Simulation summary

We ran optB86b-vdW on rhombohedral lanthanum oxyfluoride (space group R-3m) and found that its volume of the conventional unit cell (hexagonal axes, 18 atoms) is 300.2 Å³.
We ran PBEsol on Sn2SiC (space group Cm) (remark: doubtful: it relaxed to a cell whose proportions differ from the given one's by over 8%) and found that its volume of the conventional unit cell is 169.9 Å³ and its number of formula units Z is 2.
When BiRuO3 (space group R3c) is calculated with PBE, the volume of the conventional unit cell (hexagonal axes) is 370.1 Å³, the number of atoms in the cell is 30 and the volume per atom is 12.34 Å³.
When Ga4Al3NAs6 (space group R3m) is calculated with PBEsol, the volume of the conventional unit cell (hexagonal axes, 42 atoms) is 880.1 Å³.